crystal, measured, functional, remark, valence offset (film less substrate) [eV], conduction offset (film less substrate) [eV]
tetragonal SnO2(100) grown on orthorhombic KO(110), -, r2SCAN+rVV10 with HSE06 band edges, -, -2.63, -4.01
P-4m2 HgCdTe2(001) [zincblende (100)] on Fm-3m Mg2Si(110), -, r2SCAN+rVV10 with HSE06 band edges, -, -0.73, -0.84
C2/m Al2O3(100) on I-4 ZnAl2Se4(100), -, r2SCAN+rVV10 with HSE06 band edges, -, -0.63, 2.77
"Cmc21 Si2N2O(100) on P21/c Bi2O3(010), fit 2", -, r2SCAN+rVV10 with HSE06 band edges, -, -1.21, 2.38
zircon-type CaCrO4(110) grown on trigonal La2O3(0001), -, r2SCAN+rVV10 with HSE06 band edges, -, -1.73, -3.44
C2/c CaAl4O7(100) on Pnma GeS(100), -, r2SCAN+rVV10 with HSE06 band edges, -, -3.31, 0.88
Fd-3m MgAl2O4(110) on F-43m BAs(110), -, r2SCAN+rVV10 with HSE06 band edges, -, -4.23, 1.29
monoclinic CaGa4O7(20-1) grown on hexagonal WSe2(0001), -, r2SCAN+rVV10 with HSE06 band edges, -, -1.84, 1.23
I222 Ag2BaSnS4(010) on P-3m1 CaMg2As2(10-11), -, r2SCAN+rVV10 with HSE06 band edges, -, -1.26, -1.78
"tetragonal AgGaS2(101) grown on tetragonal InGaAs2(100) [zincblende (110)], lattice match 4", -, r2SCAN+rVV10 with HSE06 band edges, -, -0.794, 0.918
"P-4m2 InGaAs2(001) [zincblende (100)] on I-42d MgSiAs2(001), fit 2", -, HSE06, not checked against measurements, 0.44, -0.72
"cubic Si(100) grown on tetragonal Si3Ge(110) [diamond structure (100)], lattice match 2", "the interface of Si with Si0.75Ge0.25: conduction band offset = 20 meV (Si0.75Ge0.25's edge is the higher, film, SiGe compressively strained on unstrained Si, type II, heavily doped, uncertainty at least 60 meV, X-ray photoelectron spectroscopy); the interface of Si0.75Ge0.25 with Si: valence band offset = 0.13 eV (Si0.75Ge0.25's edge is the higher)", HSE06, not checked against measurements, -0.26, 0.03
4H-CdBr2(0001) grown on cubic BaSe(100), -, r2SCAN+rVV10 with HSE06 band edges, -, -3.09, -1.87
MoSi2-type OsAl2(101) grown on monoclinic Ga2O3(100), -, r2SCAN+rVV10 with HSE06 band edges, -, 3.68, 0.543
cubic MgAl2O4(111) grown on monoclinic ScAl3N4(010) [wurtzite (11-20)], -, r2SCAN+rVV10 with HSE06 band edges, -, -0.935, 1.29
Pnnm RuP2(101) on F-43m InP(100), -, r2SCAN+rVV10 with HSE06 band edges, -, 0.337, 0.000628
monoclinic LaTaO4(100) grown on cubic Cu3TaS4(110), -, r2SCAN+rVV10 with HSE06 band edges, -, -1.90, 0.26
cubic PbS(110) grown on TiSi2-type RuAl2(001), -, r2SCAN+rVV10 with HSE06 band edges, -, -0.777, -0.927
R-3m B6P(0001) on Fm-3m HfO2(111), -, r2SCAN+rVV10 with HSE06 band edges, -, 1.96, -0.27
tetragonal Sr2TiO4(001) grown on tetragonal K2HgO2(001), -, r2SCAN+rVV10 with HSE06 band edges, -, 1.01, 1.25
antifluorite Na2O(110) grown on rhombohedral Cs2O(10-14), -, r2SCAN+rVV10 with HSE06 band edges, -, -0.427, 0.897
"cubic Ar(110) grown on ferroelectric orthorhombic ZrO2(100), lattice match 4", -, r2SCAN+rVV10 with HSE06 band edges, -, -2.68, 2.23
I-4 Cu2ZnGeTe4(001) on Pm-3m ScF3(100), -, r2SCAN+rVV10 with HSE06 band edges, -, 6.42, -1.98
I-4 ZnAl2Se4(100) on C2/c Y2MoO6(100), -, r2SCAN+rVV10 with HSE06 band edges, -, 1.56, 1.45
tetragonal AlInP2(112) [zincblende (110)] grown on zinc-blende BeTe(110), -, r2SCAN+rVV10 with HSE06 band edges, not checked against measurements, -0.41, -0.60
rhombohedral BaSiF6(11-20) grown on tetragonal TeO2(101), -, r2SCAN+rVV10 with HSE06 band edges, -, -3.27, 2.92
orthorhombic GeS(100) grown on wurtzite-derived Mg2PN3(100), -, r2SCAN+rVV10 with HSE06 band edges, -, 0.93, -2.53
pyrochlore Gd2Sn2O7(110) grown on cubic ErNiSb(110), -, r2SCAN+rVV10 with HSE06 band edges, 4f levels left out, -3.54, 0.61
hexagonal InN(11-20) grown on cubic BaZrO3(100), -, r2SCAN+rVV10 with HSE06 band edges, -, 1.49, -2.50
R-3m RbSmO2(10-14) on F-43m GaAs(111)B, -, r2SCAN+rVV10 with HSE06 band edges, 4f levels left out, -2.19, 1.39
"Fm-3m CdF2(110) on P42/mnm SnO2(110), fit 3", -, r2SCAN+rVV10 with HSE06 band edges, -, -2.34, 0.0293
cubic ZnS(100) grown on rhombohedral BaSnF6(10-10), -, r2SCAN+rVV10 with HSE06 band edges, -, 5.55, 1.20